Computed values

[r²SCAN+rVV10] K2NaZn2H5C4O14 (P21/c): energy above hull = 0.0 meV/atom, cohesive energy = 4.76 eV/atom, density = 2.92 g/cm³
[DFT (r2SCAN)] KTl2ZnF5 (Immm): energy above hull = 46 meV/atom, cohesive energy = 3.57 eV/atom, density = 6.38 g/cm³, formation energy with spin-orbit coupling = -2.324 eV/atom